Calculations on saltonseaite (MnNaK3Cl6) (T = 300 K) with r²SCAN+U+rVV10 yield a lattice thermal conductivity along the a axis of 0.79 W/(m K), a lattice thermal conductivity along the b axis of 0.79 W/(m K) and a lattice part of the thermal conductivity along c of 0.99 W/(m K).
Calculations on the indium aluminum antimonide In2AlSb3 (space group I-4m2, No. 119) (T = 600 K) with r²SCAN+rVV10 yield a phononic part of the thermal conductivity of 4.8 W/(m K), an isotopically pure lattice thermal conductivity of 4.8 W/(m K), a lattice thermal conductivity including grain-boundary scattering (100 nm grains) of 2.5 W/(m K), a lattice contribution to the thermal diffusivity of 3.9 mm²/s, a CV per unit volume of 1.25 MJ/(m³ K) and a heat-capacity-weighted anharmonic phonon linewidth as a percentage of frequency of 2.0.
Calculations on the yttrium manganese scandium sulfide Y2MnScS6 (space group P2_1/c, No. 14) (T = 300 K) with DFT-r2SCAN yield a phononic part of the thermal conductivity of 2.0 W/(m K), an isotopically pure lattice thermal conductivity of 2.0 W/(m K), a lattice thermal conductivity including grain-boundary scattering (100 nm grains) of 1.7 W/(m K), a lattice contribution to the thermal diffusivity of 1.1 mm²/s, a CV per unit volume of 1.86 MJ/(m³ K) and a heat-capacity-weighted anharmonic phonon linewidth as a percentage of frequency of 2.3.
Calculations on chalcopyrite ZnGeAs2 (T = 300 K) with DFT-r2SCAN yield a phononic part of the thermal conductivity of 20 W/(m K), an isotopically pure lattice thermal conductivity of 20 W/(m K), a lattice thermal conductivity including grain-boundary scattering (100 nm grains) of 7.9 W/(m K), a lattice contribution to the thermal diffusivity of 11 mm²/s, a CV per unit volume of 1.72 MJ/(m³ K) and a heat-capacity-weighted anharmonic phonon linewidth as a percentage of frequency of 0.69. Experimentally, ZnGeAs2 (I-42d) has a thermal conductivity of 0.11 W/(cm K) (300 K).
With r²SCAN+U, we obtain for CaFe2O4 (space group Pnma) (at 600 K) a lattice thermal conductivity along the a axis of 3.2 W/(m K), a lattice thermal conductivity along the b axis of 5.3 W/(m K) and a lattice part of the thermal conductivity along c of 3.1 W/(m K).
Calculations on Sr6BiAlB6O18 (space group R-3, No. 148) (T = 600 K) with DFT-r2SCAN yield a phononic part of the thermal conductivity of 1.1 W/(m K), an isotopically pure lattice thermal conductivity of 1.1 W/(m K), a lattice thermal conductivity including grain-boundary scattering (100 nm grains) of 1.1 W/(m K), a lattice contribution to the thermal diffusivity of 0.38 mm²/s, a CV per unit volume of 2.90 MJ/(m³ K) and a heat-capacity-weighted anharmonic phonon linewidth as a percentage of frequency of 6.9.
Calculations on β′-MoO3 (T = 600 K) with DFT-r2SCAN yield a lattice thermal conductivity along the a axis of 4.6 W/(m K), a lattice thermal conductivity along the b axis of 2.3 W/(m K) and a lattice part of the thermal conductivity along c of 3.0 W/(m K).
Calculations on fergusonite LaNbO4 (space group C2/c) (at 600 K) with DFT-r2SCAN yield a lattice thermal conductivity along the a axis of 1.8 W/(m K), a lattice thermal conductivity along the b axis of 1.5 W/(m K) and a lattice part of the thermal conductivity along c of 2.0 W/(m K).
With DFT-r2SCAN, we obtain for Zr2Se (space group Pnnm) (at 600 K) (remark: metallic, and in good metals electrons carry most of the heat; the lattice part leaves out scattering by electrons, so may be too high) a lattice thermal conductivity along the a axis of 2.3 W/(m K), a lattice thermal conductivity along the b axis of 2.2 W/(m K) and a lattice part of the thermal conductivity along c of 4.6 W/(m K).
With r²SCAN+rVV10, we obtain for the strontium calcium sulfide Sr5CaS6 (space group C2/m, No. 12) (T = 600 K) a phononic part of the thermal conductivity of 3.7 W/(m K), an isotopically pure lattice thermal conductivity of 3.7 W/(m K), a lattice thermal conductivity including grain-boundary scattering (100 nm grains) of 2.4 W/(m K), a lattice contribution to the thermal diffusivity of 2.4 mm²/s, a CV per unit volume of 1.54 MJ/(m³ K) and a heat-capacity-weighted anharmonic phonon linewidth as a percentage of frequency of 3.0.
With r²SCAN+rVV10, we obtain for the yttrium aluminum telluride YAlTe2 (space group Pm, No. 6) (T = 300 K) a lattice thermal conductivity along the a axis of 4.5 W/(m K), a lattice thermal conductivity along the b axis of 4.5 W/(m K) and a lattice part of the thermal conductivity along c of 3.1 W/(m K).
Calculations on the gadolinium scandium sulfide GdScS3 (space group Pnma, No. 62) (T = 600 K) with DFT-r2SCAN yield a phononic part of the thermal conductivity of 1.2 W/(m K), an isotopically pure lattice thermal conductivity of 1.2 W/(m K), a lattice thermal conductivity including grain-boundary scattering (100 nm grains) of 1.0 W/(m K), a lattice contribution to the thermal diffusivity of 0.62 mm²/s, a CV per unit volume of 1.88 MJ/(m³ K) and a heat-capacity-weighted anharmonic phonon linewidth as a percentage of frequency of 5.3.
Calculations on the iron iridium bromide FeIrBr6 (space group P-31c, No. 163) (T = 300 K) with r²SCAN+U+rVV10 yield a lattice thermal conductivity along the a axis of 3.7 W/(m K), a lattice thermal conductivity along the b axis of 3.7 W/(m K) and a lattice part of the thermal conductivity along c of 0.77 W/(m K).
With r²SCAN+rVV10, we obtain for the sodium samarium selenide NaSmSe2 (space group R-3m, No. 166) (T = 300 K) a phononic part of the thermal conductivity of 3.6 W/(m K), an isotopically pure lattice thermal conductivity of 3.7 W/(m K), a lattice thermal conductivity including grain-boundary scattering (100 nm grains) of 2.8 W/(m K), a lattice contribution to the thermal diffusivity of 2.3 mm²/s, a CV per unit volume of 1.53 MJ/(m³ K) and a heat-capacity-weighted anharmonic phonon linewidth as a percentage of frequency of 1.7.
Calculations on TiP2S6 (space group Fdd2, No. 43) (T = 300 K) with DFT-r2SCAN yield a phononic part of the thermal conductivity of 2.7 W/(m K), an isotopically pure lattice thermal conductivity of 2.7 W/(m K), a lattice thermal conductivity including grain-boundary scattering (100 nm grains) of 1.8 W/(m K), a lattice contribution to the thermal diffusivity of 2.0 mm²/s, a CV per unit volume of 1.32 MJ/(m³ K) and a heat-capacity-weighted anharmonic phonon linewidth as a percentage of frequency of 1.3.
Calculations on Ca3MgFe2(CO3)6 (space group P-1) (at 600 K) with r²SCAN+U yield a lattice thermal conductivity along the a axis of 2.5 W/(m K), a lattice thermal conductivity along the b axis of 2.4 W/(m K) and a lattice part of the thermal conductivity along c of 2.0 W/(m K).
Calculations on NiAs-type MgSe (space group P6_3/mmc, No. 194) (T = 600 K) with DFT-r2SCAN yield a lattice thermal conductivity along the a axis of 2.1 W/(m K), a lattice thermal conductivity along the b axis of 2.1 W/(m K) and a lattice part of the thermal conductivity along c of 3.0 W/(m K).
With DFT-r2SCAN, we obtain for BaIn2P4O14 (space group C2/c, No. 15) (T = 300 K) a lattice thermal conductivity along the a axis of 1.5 W/(m K), a lattice thermal conductivity along the b axis of 0.84 W/(m K) and a lattice part of the thermal conductivity along c of 1.4 W/(m K).
With r²SCAN+rVV10, we obtain for ordered Rb1.5K0.5S (space group P-4m2, No. 115) (T = 300 K) a phononic part of the thermal conductivity of 2.0 W/(m K), an isotopically pure lattice thermal conductivity of 2.0 W/(m K), a lattice thermal conductivity including grain-boundary scattering (100 nm grains) of 1.4 W/(m K), a lattice contribution to the thermal diffusivity of 1.8 mm²/s, a CV per unit volume of 1.09 MJ/(m³ K) and a heat-capacity-weighted anharmonic phonon linewidth as a percentage of frequency of 4.1.
With r²SCAN+rVV10, we obtain for the manganese platinum sulfide MnPtS4 (space group C2/m, No. 12) (T = 600 K) a phononic part of the thermal conductivity of 17 W/(m K), an isotopically pure lattice thermal conductivity of 17 W/(m K), a lattice thermal conductivity including grain-boundary scattering (100 nm grains) of 11 W/(m K), a lattice contribution to the thermal diffusivity of 7.9 mm²/s, a CV per unit volume of 2.13 MJ/(m³ K) and a heat-capacity-weighted anharmonic phonon linewidth as a percentage of frequency of 0.88.
With DFT-r2SCAN, we obtain for Sr2Ba3Si2N6 (space group C2/c, No. 15) (T = 300 K) a lattice thermal conductivity along the a axis of 2.5 W/(m K), a lattice thermal conductivity along the b axis of 1.9 W/(m K) and a lattice part of the thermal conductivity along c of 1.9 W/(m K).
Calculations on TbPS (space group Pnma, No. 62) (T = 300 K) with DFT-r2SCAN yield a phononic part of the thermal conductivity of 6.3 W/(m K), an isotopically pure lattice thermal conductivity of 6.4 W/(m K), a lattice thermal conductivity including grain-boundary scattering (100 nm grains) of 4.4 W/(m K), a lattice contribution to the thermal diffusivity of 3.4 mm²/s, a CV per unit volume of 1.86 MJ/(m³ K) and a heat-capacity-weighted anharmonic phonon linewidth as a percentage of frequency of 0.90.
With DFT-r2SCAN, we obtain for GaInZnSe2S2 (space group C2, No. 5) (T = 600 K) a lattice thermal conductivity along the a axis of 3.2 W/(m K), a lattice thermal conductivity along the b axis of 4.2 W/(m K) and a lattice part of the thermal conductivity along c of 3.3 W/(m K).
Calculations on the calcium zinc fluoride CaZn2F6 (space group P-31m, No. 162) (T = 300 K) with DFT-r2SCAN yield a phononic part of the thermal conductivity of 5.2 W/(m K), an isotopically pure lattice thermal conductivity of 5.2 W/(m K), a lattice thermal conductivity including grain-boundary scattering (100 nm grains) of 3.9 W/(m K), a lattice contribution to the thermal diffusivity of 1.8 mm²/s, a CV per unit volume of 2.79 MJ/(m³ K) and a heat-capacity-weighted anharmonic phonon linewidth as a percentage of frequency of 3.1.